crystal, symmetry, functional, result
Pt9Cd2In, P-3m1, r2SCAN meta-GGA, conventional cell volume 193.1 Å³; number of atoms in the cell 12
Mg6La4CdAg, Fmm2, SevenNet-l3i5 (machine-learned potential), unit cell volume 1341 Å³; number of atoms in the cell 48; volume per atom 27.94 Å³